Ga2SbS4 (space group I4/m), +0.8% biaxial strain in the (001) plane by r2SCAN meta-GGA (remark: without LO-TO splitting) → highest Γ-point phonon frequency 393 1/cm
bismuth tin oxide (Bi₁₂SnO₂₀) (space group I23), antimony substitutional on tin (Sb_Sn), in the growth that favours it most by r²SCAN with HSE06 band edges → energy of defect formation with the Fermi level at the gap centre -0.60 eV
yttrium aluminum indium iodide (Y₂AlInI₈) (space group P1̄) by DFT-LDA → volume 38.2 Å³ per atom
β-zinc diphosphide, positive charge carriers (holes) by r²SCAN+SOC (remark: The undoped crystal's own electrons and holes change the coefficient by 10 μV/K or more up to 10¹⁸ per cm³ at 900 K, and the second set's often at heavier doping and lower temperature too. Those values hang on the gap, and on giving electrons and holes the same relaxation time. r2SCAN usually makes a gap too narrow. HSE06 gives these bands a gap of 1.45 eV) → Seebeck coefficient α for a doping density of 1e+18/cm³ at 900 K 525 uV/K, Seebeck coefficient α for a doping density of 1e+19/cm³ at 900 K 442 uV/K, Seebeck coefficient α for a doping density of 1e+20/cm³ at 900 K 251 uV/K, Seebeck coefficient α for a doping density of 1e+21/cm³ at 900 K 92 uV/K
cesium potassium silver arsenide (CsK₃Ag₂As₂) (space group Pm) by r²SCAN+SOC → spin splitting of the valence band 10 meV, conduction-electron spin splitting 0.00 meV, conduction-band spin-splitting coefficient α 0.16 eV Å
Nb6ZnBi2 (space group P-62m) by r2SCAN meta-GGA → elastic constant C33 196.8 GPa, elastic constant C44 54.02 GPa, VRH Poisson's ratio 0.350, polycrystalline P-wave velocity 4.499 km/s, isotropic aggregate VS 2.162 km/s, Debye temperature (elastic) 268.5 K
lithium copper actinium fluoride (Li₄Cu₃AcF₁₂) (space group Im3̄) by HSE06 hybrid DFT → maximum absolute site-projected moment within Cu spheres 0.57 Bohr magnetons
strontium americium oxide (Sr₆AmO₈) (space group Fm3̄m) by r2SCAN meta-GGA → enthalpy of formation -2.99 eV/atom
Al₂Ga₃As₃P₂ (space group Cm), +1.5% shear strain between [001] and [010] by GW (G0W0 from PBEsol) → computed min. direct gap 1.965 eV
intermetallic TiCo₇ (space group P6̄m2) by r2SCAN meta-GGA → largest site-resolved magnetic moment 1.93 Bohr magnetons, saturation magnetisation μ_0M_s 1.29 T, absolute DOS spin polarization at EF 66 %
strontium gallium titanium oxide (SrGa₂TiO₆) (space group C2/c) by r2SCAN meta-GGA → me* (17° from [101̄]) 1.3 m₀, me* (5° from [101]) 1.7 m₀, electron effective mass along b 2.6 m₀
intermetallic Ni₂Ru₂Rh₇ (space group P1̄), 99Ru Mössbauer spectrum by r2SCAN meta-GGA → Ru Mössbauer shift δ (w.r.t. Ru metal) -0.01 mm/s, Ru quadrupole coupling constant 0.10 mm/s, Vzz(Ru) 1.30 ×10²¹ V/m², asymmetry parameter of the electric field gradient at Ru 0.65
manganese vanadium fluoride (MnVF₄) (space group P2₁/c) by r²SCAN+U → computed minimum direct band gap 2.23 eV
magnesium sulfide (space group R3m), electron transport by HSE06+SOC → Seebeck coefficient α for a doping density of 1e+18/cm³ at 600 K -415 uV/K, Seebeck coefficient α for a doping density of 1e+20/cm³ at 600 K -77 uV/K
Gd3LuTa12O36 (space group Cm) by HSE06 hybrid DFT → computed VBM–CBM gap 4.90 eV
Y₄PAsBiSb (space group P2/m) by HSE06 hybrid DFT → volume 26.8 Å³ per atom